LiH3O2 (C2/m) by r2SCAN-L → harmonic mean of the directional hole effective masses 3.498 m_0
Tb3Ru4Si12 (Cmce) by r2SCAN → avg. Bader vol. (Tb) 15.7 Å³, avg. Bader vol. (Ru) 18.8 Å³, avg. Bader vol. (Si) 15.2 Å³
CsLaAs (Imm2) by PBEsol → DOS within ~0.2 eV of EF 0.801 states/eV per atom
CaTaNO2 (P4mm) by SevenNet-l3i5 (machine-learned potential) → C44 37.57 GPa, ν_VRH 0.310, longitudinal wave speed cL in a polycrystal 4.950 km s⁻¹, polycrystalline transverse sound velocity 2.597 km s⁻¹, θD from the mean sound velocity 362.7 K
CaTe(100) deposited on CuInO2(01-12) by r2SCAN+rVV10 → work of separation per unit area 0.718 J m⁻², shortest interatomic distance across the interface 2.48 Å, interface dipole barrier -0.336 eV
Au2ZrGe (P4/mmm) by r2SCAN → Au 5d PDOS per atom integrated over occupied states 9.6, centre of gravity of the occupied Au 5d states with respect to the Fermi energy -4.74 eV, Zr 4d PDOS per atom integrated over occupied states 3.2, centre of gravity of the occupied Zr 4d states with respect to the Fermi energy -2.56 eV, Ge 4s PDOS per atom integrated over occupied states 1.5, centre of gravity of the occupied Ge 4s states with respect to the Fermi energy -8.51 eV
Ga7AlTe2Se6 (P3m1), at 6 GPa by HSE06+D3 → computed minimum direct band gap 1.755 eV
K4Na2TeO6 (P21/c) by r2SCAN → specific heat cv at 298 K 0.640 kJ/(kg K)
HfZr2TaN4 (P2/m) by r2SCAN → PDOS(EF) of hafnium 5d orbitals per eV per atom of Hf 0.35, PDOS(EF) of zirconium 4d orbitals per eV per atom of Zr 0.53, PDOS(EF) of tantalum 5d orbitals per eV per atom of Ta 0.74, PDOS(EF) of nitrogen 2p orbitals per eV per atom of N 0.12
InGaAs2(110) with a TaRh3 overlayer by r2SCAN → specific interfacial energy 0.85 J m⁻²
CaEuI4 (P2/m) by r2SCAN+rVV10 → intralayer hole effective mass 19 m_0, hole DOS mass mdh 16 m_0, valence-band effective DOS at 300 K 1.5e+21 cm⁻³, energy offset ΔE to the next same-spin valence band 0.00 eV, splitting between the highest spin-up and highest spin-down valence states 2.57 eV
cubic perovskite barium metatitanate, at 8 GPa by r2SCAN (remark: doubtful) → harmonic mean of the directional hole effective masses 1.157 m_0
Ti2Al0.5Sn0.5C (P6_3/mmc), random alloy by r2SCAN → formation energy from the elements -0.8 eV atom⁻¹
Ag2NiAu9 (C2/m) by EAM (force field) → lowest optical phonon frequency at Γ (imaginary shown as negative) 46.20 cm^-1
V2SnPt2S10 (Cm) by rVV10 → net spin moment 0.1 μB per atom
Ca2Cu2Zn (Immm), (100) surface by PBEsol → E_vac − EF 2.4 eV
LuFe6Sn6 (P6/mmm) by r2SCAN → formation energy from the elements -0.1 eV atom⁻¹
Cu2InAlSe3S (P1), (01-1) facet, terminated by Se over In, from the bulk band edges by HSE06 → VBM depth below vacuum 5.8 eV
Sb3SeS3 (P-1) by r2SCAN+D4 → formation energy from the elements -0.2 eV atom⁻¹
C36H36N2Si2 (P-1) by r2SCAN+rVV10 shifted to the HSE06 gap → long-wavelength limit of the optical refractive index n∞ 1.88, high-frequency dielectric constant 3.55, real refractive index (589 nm) 2.11, Δn (long-wavelength limit) 0.439, birefringence (λ = 589 nm) 0.798, absorption threshold for vertical transitions at α = 1 μm⁻¹ 2.25 eV
CsLiRuCl6 (P312) by r2SCAN+rVV10 → local magnetic moment on Ru 1.33 μB, local magnetic moment on Cl 0.05 μB
Fr2GeCl4 (I4/mmm) by rMS-RPBEl → volume per atom 39 A^3/atom
Rb2VCl3F (Immm), (100) facet, film 4.2 angstroms in thickness by AM05 (remark: not the ground state) → maximum site-projected spin moment 2.756 μB
S2N2 (P21/c) by HSE06+D3 → volume per atom 16 A^3/atom
MgIr7 (Fm-3m) by r2SCAN → avg. Bader vol. (Mg) 4.5 Å³, avg. Bader vol. (Ir) 15.6 Å³
Mg3NiPd2In3 (P-62m) by r2SCAN → shear modulus μ 32.9 GPa, E-modulus 87.7 GPa, ν 0.33, D_calc 7.06 g/cc, incompressibility K 84.1 GPa, elastic anisotropy (universal index) 0.66
MoBr2Cl (Pmmn) by r2SCAN+U+rVV10 → energy offset ΔE to the next same-spin valence band 0.00 eV
NpP2ClO8 (C2/m) by r2SCAN → me* along a 8.1 m_0, b-axis electron effective mass 22 m_0
NiPd2Cu (P4/mmm) by r2SCAN → abs. cross section per particle volume (small sphere in water, 400–700 nm) 17 μm²/μm³, abs. cross section per particle volume (small sphere in water, 700–1350 nm) 3.8 μm²/μm³
HfNbSe3Te (Pm) by PET-OMAD-S (machine-learned potential) (remark: doubtful: it includes the strain energy of another functional's geometry) → formation energy from the elements -0.9 eV atom⁻¹
Hg2Cd2ZnTe5 (C2) by r2SCAN+rVV10 → formation energy from the elements -0.4 eV atom⁻¹
MgHgF6 (R-3) by r2SCAN → volume per atom 13 A^3/atom